DFT results

crystal & space group & system & functional & remark & thermoelectric power at 900 K and a carrier density of 1e+18 cm⁻³ [μV K⁻¹] & thermoelectric power at 900 K and a carrier density of 1e+20 cm⁻³ [μV K⁻¹] & thermoelectric power at 900 K and a carrier density of 1e+21 cm⁻³ [μV K⁻¹] \\
\hline
Ba$_2$Sn & Pnma & holes in the valence band & r2SCAN + SOC & The undoped crystal's own electrons and holes change the coefficient by 10 μV/K or more up to 10¹⁹ per cm³ at 600 K and up to 10²⁰ at 900 K, and the second set's often at heavier doping and lower temperature too. Those values, of which some even have their sign reversed, hang on the gap, and on giving electrons and holes the same relaxation time. r2SCAN usually makes a gap too narrow. HSE06 gives these bands a gap of 0.38 eV & -66 & 207 & 109 \\